Simulation summary

With SevenNet-0 (machine-learned potential), we obtain for tetragonal FeRhAl2 (P4/mmm) a volume of the conventional unit cell of 50.98 Å³ and a number of formula units Z of 1.

With MEAM (force field), we obtain for C (Fd-3m) a cell volume V (8 atoms) of 44.98 Å³.

With HSEsol+SOC, we obtain for monoclinic Au2SiS3 (Cc) a unit cell volume of 511.4 Å³ and a number of atoms in the cell of 24.

With DFT-r2SCAN, we obtain for orthorhombic TaW2Mo (Pmma) a unit-cell volume of 130.1 Å³, a number of formula units Z of 2 and a volume per atom of 16.26 Å³.

With MACE-MPA-0 (machine-learned potential), we obtain for trigonal RbLiCdO2 (P3m1) a unit-cell volume of 81.34 Å³ and a number of atoms in the cell of 5.

With MACE-MPA-0 (machine-learned potential), we obtain for WMo3N4 (P-1) a unit cell volume of 79.51 Å³, a number of formula units Z of 1 and a volume per atom of 9.938 Å³.

With DFT-PBE, we obtain for WC-type VN a volume of the conventional unit cell (2 atoms) of 17.24 Å³.

With MACE-MPA-0 (machine-learned potential), we obtain for cubic TaFe4Pd (F-43m) a cell volume of 314.9 Å³ and a number of formula units Z of 4.

Calculations on orthorhombic YRe2SiC (Cmcm) with DFT-r2SCAN yield a unit cell volume (20 atoms) of 310.0 Å³.

With DFT-r2SCAN, we obtain for rhombohedral Ca3Au4 (R-3) a unit-cell volume (hexagonal axes, Z = 6) of 973.6 Å³ and a volume per atom of 23.18 Å³.

With r2SCAN+U, we obtain for orthorhombic CuBe4O5 (Ama2) a cell volume of 596.8 Å³, a number of formula units Z of 8 and a volume per atom of 7.460 Å³.

Calculations on monoclinic BaSr2S3 (C2/m) with DFT-PBEsol yield a cell volume of 680.2 Å³ and a number of formula units Z of 4.

With rev-vdW-DF2, we obtain for monoclinic SnGeSb4Te8 (C2/m) a cell volume V of 891.9 Å³, a number of formula units Z of 2 and a volume per atom of 31.85 Å³.

With MACE-MPA-0 (machine-learned potential), we obtain for orthorhombic La3P2Te (Immm) a unit-cell volume of 356.9 Å³ and a number of formula units Z of 2.

With PET-OMat-S (machine-learned potential), we obtain for tetragonal Np (P4/nmm) a unit-cell volume of 73.86 Å³ and a number of atoms in the cell of 4.

Calculations on cubic GeSi5N8 (F-43m) with PW91 yield a unit cell volume of 487.8 Å³ and a number of formula units Z of 4.

With DFT-r2SCAN, we obtain for Sr2MgIr3As4 (P-4m2) a conventional cell volume of 196.5 Å³ and a number of formula units Z of 1.

With DFT-r2SCAN, we obtain for SrCu5Ga2 (Immm) a conventional cell volume of 259.7 Å³ and a number of atoms in the cell of 16.

Calculations on cubic HfO2 (Pa-3) with DFT-PBEsol yield a unit-cell volume (Z = 4) of 136.4 Å³.

Calculations on tetragonal Mo5Si3 with revPBE yield a unit cell volume (32 atoms) of 465.6 Å³.

Calculations on tetragonal MgZnPb2Sb4 (I-4) with DFT-PBEsol yield a unit-cell volume of 546.3 Å³ and a number of formula units Z of 2.

Calculations on trigonal HfSeTe (P3m1) with PBE+D3(BJ) yield a cell volume V (Z = 1) of 79.41 Å³.

Calculations on triclinic KCO2F (P1) with DFT-r2SCAN yield a unit cell volume (5 atoms) of 79.95 Å³.

With DFT-HSE06, we obtain for cubic perovskite KMgCl3 a volume of the unit cell of 123.9 Å³ and a number of atoms in the cell of 5.